First-principles data

## AuSrCl in P4/nmm
r2SCAN+rVV10 results
total magnetic moment: 0.00 μB/formula unit

## TaSnVS6 in Cm
HSE06+D3(BJ) results
remark: another spin order may be lower
total magnetic moment: 2.00 μB/formula unit